Calculated properties

At the LDA level, SrMn2Sb2 [P-3m1] (remark: not the ground state) shows a net moment per formula unit of 4.63 μB.
At the r²SCAN level, CeIr3Si2 [Imma] (remark: the magnetic order is undecided) shows a total spin moment per formula unit of 0.82 μB.
According to GGA-PBE, Li2NH [Pnma] has a total magnetic moment per formula unit of 0.00 Bohr magnetons.
According to r²SCAN+rVV10, P4O7 [P2_1/c] has a total magnetic moment of 0.00 μB/formula unit.
At the GGA-PBEsol level, HfFeCoH3 [C2] shows a total moment μ_tot of 0.00 μB per formula unit.
According to r²SCANh, MgHg3Te4 [P-43m] has a total spin moment of 0.00 μB/formula unit.
At the OFR2 level, gamma-Ni31Si12 shows a total spin moment of 0.00 μB per formula unit.
According to r²SCAN+U, Tl2V5O13 [I4mm] has a magnetic moment of 0.00 μB/formula unit.
At the r²SCAN level, AlSi2C4P [I-42m] shows a net magnetic moment of 0.00 μB per formula unit.
According to GGA-PBEsol, GdFe2Si2 [I4/mmm] has a total magnetic moment per formula unit of 7.00 μB.
At the r²SCAN level, PtCu3 [C2/m] shows a total moment μ_tot of 0.00 μB per formula unit.
At the r²SCAN0 level, Y2Zr2O7 pyrochlore shows a total spin moment of 0.00 μB/formula unit.
At the WC level, cubic BaFeO3 [Pm-3m] shows a net moment per formula unit of 3.58 μB.
According to rev-vdW-DF2, ScMnPb [P6_3/mmc] (remark: another spin order may be lower) has a total magnetic moment of 2.77 μB/formula unit.
According to HSE03, Co4AlSiO8 [F-43m] (remark: another spin order may be lower) has a total magnetic moment of 13.00 μB/formula unit.
At the r²SCAN+U level, ilmenite-type CdSnO3 shows a net magnetic moment of 0.00 μB/formula unit.
At the r²SCAN+rVV10 level, NaPd2AlO6 [C2] shows a total moment μ_tot of 0.00 μB per formula unit.
At the GGA-PBEsol level, Ti2NbVO8 [Pmmm] (remark: another spin order may be lower) shows a net moment per formula unit of 1.62 μB.
According to r²SCAN, KGaTe2 [I4/mcm] has a total magnetic moment of 0.00 μB/formula unit.
According to r²SCAN+U+rVV10, Rb2NaMnBr6 [Fm-3m] has a total magnetic moment per formula unit of 4.0 μB.
According to revTPSS, Magnéli phase V4O7 has a magnetic moment of 6.00 μB per formula unit.
At the r²SCAN+rVV10 level, LiAuO2 [I4_122] shows a total spin moment per formula unit of 0.00 μB.
According to HSE, Ba2CuWO6 [I4/mmm] (remark: other calculations of this phase find no net moment) has a magnetic moment of 1.0 μB/formula unit.
At the r²SCAN+rVV10 level, Na3MnPu2Te6 [C2/m] shows a magnetic moment of 14.00 μB/formula unit.
According to r²SCAN+rVV10, BaLaNbO5 [P2_1/c] has a net moment per formula unit of 0.00 μB.
According to r²SCAN, Ni4BH3 [C2/m] has a magnetic moment of 0.00 μB per formula unit.
According to r²SCAN, Mn4CoAuN2 [P-6m2] has a magnetic moment of 0.00 μB/formula unit.
According to r²SCAN+rVV10, Pb15AuTe24 [P1] has a net moment per formula unit of 0.00 μB.
According to r²SCAN, TiRuO4 [Cmmm] has a magnetic moment of 0.00 μB per formula unit.
According to HSE, BiIrS [P2_13] has a total spin moment per formula unit of 0.00 μB.
At the r²SCAN level, CrFeGaC [P-3m1] shows a magnetic moment of 0.00 μB per formula unit.
According to GGA-PBEsol, IrPdO4 [Cmmm] (remark: another spin order may be lower) has a magnetic moment of 0.68 μB per formula unit.